First-principles data

inverse spinel NFO (Imma, #74) / DFT (LDA) (remark: in the model cell's axes, which needn't be the real crystal's) / C11 336 GPa / C12 181 GPa / C13 188 GPa / C33 308 GPa / C44 71.9 GPa / C66 59.0 GPa
Na (Im-3m) / LAK / C11 8.7 GPa; vs observed: C11 = 7.39 GPa (cubic, single crystal, 299 K)
RbNaLi2Te2 (P4mm, #99) / PET-OMat-S (machine-learned potential) / C11 33.62 GPa / C12 -1.74 GPa / C13 -2.74 GPa / C33 -2.95 GPa / C44 5.80 GPa
AuAg2Sn (P3m1, #156) / PET-OMat-S (machine-learned potential) / C11 78.58 GPa / C12 77.12 GPa / C13 61.83 GPa / C33 128.5 GPa / C44 7.41 GPa
PdNiSn (P4/nmm, #129) / PET-OMat-S (machine-learned potential) (remark: doubtful: the cell is unstable against strain in DFT) / C11 140.1 GPa / C12 122.4 GPa / C13 112.3 GPa / C33 191.7 GPa / C44 -32.54 GPa